With r2SCAN, for its lowest face, we obtain for Ga4SiO8 (C2/m) a surface energy of 0.97 J/m² and a surface ionisation energy of the face of 8.23 eV.